Computed values

PET-OMat-S+D3(BJ) (machine-learned potential) predicts that Hf3Ge3Si6N16 (P1) has a conventional cell volume of 344.5 Å³ and a number of formula units Z of 1. r²SCAN+U+rVV10 predicts that Mn(H2PO3)(H2PO2) (Cc) has a unit cell volume of 521.8 Å³ and a number of atoms in the cell of 48. r²SCAN+rVV10 gives BiSb2Te4 (R-3m) a unit-cell volume (hexagonal axes, Z = 3) of 688.8 Å³. PET-OMAD-S (machine-learned potential) gives La2ZrScGe2 (Immm) a unit cell volume of 295.3 Å³ and a number of formula units Z of 2. PET-OMAD-S+D3(BJ) (machine-learned potential) gives corundum-type indium sesquioxide (R-3c) a volume of the unit cell (hexagonal axes, Z = 6) of 377.2 Å³. PET-OMAD-S (machine-learned potential) predicts that Ta7Ag6 (R-3m) has a cell volume V (hexagonal axes) of 667.4 Å³ and a number of formula units Z of 3. r²SCAN gives Sc3RuAl3Sn2 (P-62m) a cell volume (Z = 1) of 176.3 Å³ and a volume per atom of 19.58 Å³. r²SCAN gives GaBAsSb (Pmm2) a unit cell volume (4 atoms) of 82.05 Å³. PET-OMat-S (machine-learned potential) predicts that HgGeSe (Pmn21) (remark: doubtful: it relaxed to a cell whose proportions differ from the given one's by over 8%) has a volume of the conventional unit cell (Z = 2) of 174.9 Å³. r²SCAN+rVV10 gives PbZn5S6 (C2/m) a volume of the unit cell of 997.4 Å³ and a number of atoms in the cell of 48. GGA-PBEsol gives Sc2ZnIn (Fm-3m) a cell volume V of 318.2 Å³ and a number of atoms in the cell of 16. r²SCAN gives TaIr3 (P63/mmc) a conventional cell volume of 237.1 Å³ and a number of formula units Z of 4. MACE-MPA-0 (machine-learned potential) predicts that HfWO5 (Pm) has a unit cell volume of 102.5 Å³, a number of atoms in the cell of 7 and a volume per atom of 14.64 Å³. PET-OMat-S (machine-learned potential) gives B11 TiAu (P4/nmm) a unit-cell volume of 68.50 Å³ and a number of atoms in the cell of 4. r²SCAN+rVV10 predicts that CsKMg2F6 (Cmcm) has a unit cell volume of 564.8 Å³ and a number of formula units Z of 4. GGA-PBE gives BaCaHf2O6 (P4/mmm) a volume of the unit cell of 142.0 Å³ and a number of formula units Z of 1.